## La3Ga2Si4 (space group C2/m)
DFT-r2SCAN results
stiffness coefficient c11: 141 GPa
stiffness coefficient c12: 68.2 GPa
stiffness coefficient c13: 15.9 GPa
stiffness coefficient c22: 145 GPa
stiffness coefficient c23: 44.6 GPa
stiffness coefficient c33: 179 GPa

## V4N3 (space group I4/mmm)
DFT-HSE06 results
computed band gap Eg: 0.0 eV

## K2LiVO4 (space group P21/c)
DFT-HSE06 results
computed minimum direct energy gap: 5.68 eV

## Li4Al3Ge3O12Br sodalite, 300 K
DFT-r2SCAN results
median MFP of heat-carrying phonons: 110 nm
median vg of heat-carrying phonons: 2.9 km/s
median relaxation time τ of the heat carriers: 34 ps

## Y5Pd2Al (space group I4/mcm)
DFT-r2SCAN results
magnetization M: 0.1 μB/atom

## YNbO4 (space group C2/m)
DFT-r2SCAN results
Y 4d electron count per atom (filled states): 1.1
mean energy of the filled yttrium 4d states measured from the valence band edge: -2.44 eV
Nb 4d electron count per atom (filled states): 2.5
mean energy of the filled niobium 4d states measured from the valence band edge: -3.16 eV
O 2p electron count per atom (filled states): 4.9
mean energy of the filled oxygen 2p states measured from the valence band edge: -1.83 eV

## ScRh3 (space group P63/mmc)
DFT-r2SCAN results
reflectivity (450 nm): 57 %
reflectivity (550 nm): 59 %
reflectivity (633 nm): 62 %
reflectivity (650 nm): 62 %

## Al5Si (space group P-62m)
DFT-PBEsol results
remark: doubtful
c-axis Drude plasma frequency: 11.76 eV
ρλ figure of merit for c-axis transport: 5.115 10⁻¹⁶ Ω m²

## perovskite-type TbRh3B
DFT-r2SCAN results
avg. Bader charge (Tb): 1.63 e
avg. Bader charge (Rh): -0.52 e
avg. Bader charge (B): -0.07 e

## NaZnF4 (space group P21/c)
DFT-r2SCAN results
electron effective mass: 4.90 m0

## V2ZnN (space group R-3m), (11-20) surface, 5.7 Å thick
optB88-vdW results
WF: 3.5 eV

## Ca3LaIn4 (space group R-3m)
isotropic Eliashberg theory in r²SCAN results
isotropic Eliashberg Tc: 0.7 K

## TiIrGe (space group P-62m)
LAK results
remark: doubtful: it includes the strain energy of another functional's geometry
energy difference ΔE with respect to the Pnma phase: 13.37 meV/atom

## Lu4FeMg3 (space group P4/mmm)
PET-OMat-S (machine-learned potential) results
ΔEf: 0.0 eV per atom

## hafnium magnesium strontium oxynitride glass (Mg/(Hf+Mg+Sr) = 0.27, Sr/(Hf+Mg+Sr) = 0.08, N/(N+O) = 0.06)
r²SCAN+rVV10 results
remark: a learned potential made the glass; this method failed its lab check; its conductivities tend to be low
kAF (T = 100 K): 0.387 W m-1 K-1
kAF (T = 150 K): 0.535 W m-1 K-1
kAF (T = 200 K): 0.647 W m-1 K-1
kAF (T = 250 K): 0.728 W m-1 K-1
kAF (T = 400 K): 0.856 W m-1 K-1
kAF (T = 500 K): 0.895 W m-1 K-1

## Zr3VS8 (space group R-3m)
r²SCAN+rVV10 results
convex hull distance ΔE_hull: 82 meV/atom
cohesive energy: 5.50 eV per atom
density: 3.62 g cm⁻³

## filled skutterudite CeRu4P12
optB88-vdW results
ΔEf: -0.7 eV per atom

## Cd3Se2S (space group Cc), interstitial Se, in the growth that favours it most
r²SCAN+rVV10 with HSE06 band edges results
defect formation energy at mid-gap: 1.72 eV

## Sn3S2Se4 (space group Cm), +1.5% biaxial strain in the (001) plane, other dimensions held
r²SCAN+D3(BJ) results
lowest zone-centre optic mode frequency (negative when imaginary): 53.21 cm⁻¹

## Te2Se (space group P63mc), selenium-site antimony
r²SCAN+rVV10 with HSE06 band edges results
remark: further charges may be stable
transition level ε(+/-) measured from the VBM: 0.19 eV
transition level ε(+/-) measured down from the CBM: 0.61 eV

## Er2SeS2 (space group Immm), (010) surface
r²SCAN+rVV10 results
surface energy per unit area: 0.6 J m⁻²

## Cu2Mg7O9 (space group P-1), (1-21) surface, top layer 2 O, then Cu2Mg7O5, from the bulk band edges
DFT-HSE06 results
surface ionization potential (IP): 5.7 eV

## β-Ag2MoO4(110) with a cubic CaTe(100) overlayer, coincidence cell 2
r²SCAN+rVV10 with HSE06 band edges results
VBO (film − the substrate): 1.22 eV
CBO (film − the substrate): -0.255 eV

## BaSn2Ge2 (space group I4/mmm)
DFT-r2SCAN results
reflectivity (450 nm): 62 %
reflectivity (550 nm): 63 %
reflectivity (633 nm): 63 %
reflectivity (650 nm): 63 %